Simulation summary

[PBEsol] B6W2Zr [R-3m, no. 166]: mass per unit volume = 10.32 g/cm^3, formation energy ΔE_cp relative to the most competing phases = 21 meV/atom, total density of states (TDOS) at E_F = 0.26 per eV per atom
[HSE06] Tl3Mg2SnCl9 [P-3m1]: computed bandgap = 3.9 eV
[r2SCAN+rVV10 with HSE06 band edges] barium hexaselenodiphosphate(IV) [P21/c, no. 14], vacancy on the phosphorus sublattice (V_P): transition level (+/−) above E_v = 1.72 eV, transition level (+/−) below E_c = 1.41 eV
[r2SCAN+D3(BJ)] C4H4N8O2 [P21/c], at 6 GPa: minimum optical phonon frequency ω_min at the Γ point (imaginary modes negative) = 78.89 cm-1
[r2SCAN+U+rVV10] Bi2NiMn2O8 [C2/m]: mass per unit volume = 7.37 g/cm^3, formation energy ΔE_cp relative to the most competing phases = 33 meV/atom
[r2SCAN] Mn2RhSe4 [Cm, no. 8]: elastic modulus c11 = 80.4 GPa, elastic modulus c12 = 38.0 GPa, elastic modulus c13 = 38.8 GPa, elastic modulus c22 = 117 GPa, elastic modulus c23 = 48.6 GPa, elastic modulus c33 = 96.9 GPa
[r2SCAN] La2Ni9Sc [R-3m, no. 166]: electronic DOS at the Fermi energy = 0.66 per eV per atom
[r2SCAN] As4La2O9 [P-1, no. 2]: E_hull = 4 meV/atom, E_coh = 5.22 eV atom⁻¹, mass per unit volume = 4.83 g/cm^3
[r2SCAN] AlCu3Y2Zn4 [P-4m2, no. 115]: ρλ product along the least favorable axis = 18.7 ×10⁻¹⁶ Ω m²
[MACE-MPA-0 (machine-learned potential)] AuCa2Ge2 [C2/m, no. 12], strontium at the calcium position (Sr_Ca) (11-fold site), 1 in 12: substitution energy = 0.1 eV
[r2SCAN+rVV10 and r2SCAN] tin(II) sulfate [Pnma, no. 62]: Fröhlich coupling constant α for electrons = 4.28, electron polaron binding energy = 186 meV, effective mass of the electron polaron = 2.6 m_0, Fröhlich polaron coupling constant for holes = 5.87, averaged LO-phonon energy E_LO = 41 meV
[r2SCAN] GdO3Ti [Pnma, no. 62]: maximum local magnetic moment = 6.80 μB, magnetization = 1.19 T, magnetic energy difference ΔE = E_other − E_FM (lowest-energy other order) = -39 meV per magnetic atom [experimental value: saturation moment per atom 1.16 μB (at high field, magnetization)]